Calculated properties

Within PBEsol, Fe6AuSn4 (space group R-3m) (remark: another spin order may be lower) is found to have a total magnetic moment of 12.65 μB per formula unit.

Within PBEsol+SOC, SrCoCu2O4 (space group P4/mmm, #123) (remark: another spin order may be lower) is found to have a net moment of 1.64 μB/formula unit.

Within vdW-DF-cx, Ba2LaRuO6 (space group P-1) (remark: another spin order may be lower) is found to have a magnetic moment of 3.0 μB per formula unit.

Rh2AuSn4 (space group C2/m, #12) was studied in r²SCAN, where its magnetic moment equals 0.00 μB per formula unit.